rev-vdW-DF2 predicts that argyrodite-type Ag$_7$AsS$_6$ has a cell volume V (56 atoms) of 1151 Å³.

PBEsol gives trigonal C2 Se2 Sn1 Ti3 in P3m1, No. 156 a unit cell volume (Z = 1) of 118.5 Å³ and a volume per atom of 14.82 Å³.

PBEsol gives tetragonal Co2 Ni1 in I4/mmm, No. 139 a cell volume (Z = 2) of 62.27 Å³.

HSE06+D3 gives gamma′-Fe$_4$N a unit cell volume of 54.25 Å³ and a number of formula units Z of 1.

PBEsol predicts that LaLuV2O8 in I-4m2 has a unit cell volume of 331.1 Å³ and a number of atoms in the cell of 24.

r2SCAN+rVV10 gives trigonal Cu19 I1 Sn20 in P$\bar{3}$m1, No. 164 a unit-cell volume (80 atoms) of 1533 Å³ and a volume per atom of 19.16 Å³.

MACE-MPA-0 (machine-learned potential) gives monoclinic Ag3 As1 Cd2 O6 in C2/m, No. 12 a volume of the conventional unit cell of 357.6 Å³ and a number of formula units Z of 2.

r2SCAN gives cubic Au4 La1 Sr3 in Im$\bar{3}$m, No. 229 a cell volume of 433.4 Å³ and a number of formula units Z of 2.

r2SCAN+rVV10 predicts that Y2Co2Se5 in Immm has a unit-cell volume of 420.8 Å³ and a number of formula units Z of 2.

r2SCAN+rVV10 predicts that Lu2CdSe4 in P2/c has a conventional cell volume of 372.8 Å³, a number of atoms in the cell of 14 and a volume per atom of 26.63 Å³.

optB86b-vdW gives Nb in Im-3m a cell volume of 35.47 Å³ and a number of atoms in the cell of 2.

PBE gives hexagonal Ir3 Re1 in P6$_3$/mmc, No. 194 a unit cell volume of 116.2 Å³, a number of formula units Z of 2 and a volume per atom of 14.53 Å³.

MACE-MPA-0 (machine-learned potential) gives tetragonal Fe5 Mn2 Pd1 in P4mm, No. 99 a unit cell volume of 99.32 Å³ and a number of formula units Z of 1.

r2SCAN predicts that cubic Be2 Ir1 Pt1 in Fm$\bar{3}$m, No. 225 has a cell volume V of 175.7 Å³ and a number of formula units Z of 4.

r2SCAN gives rhombohedral Ag1 O2 Sm1 in R$\bar{3}$m, No. 166 a conventional cell volume (hexagonal axes, Z = 3) of 212.6 Å³.

PBEsol predicts that tetragonal Ge1 La1 Mn2 Si1 in I4mm, No. 107 has a cell volume of 169.4 Å³ and a number of atoms in the cell of 10.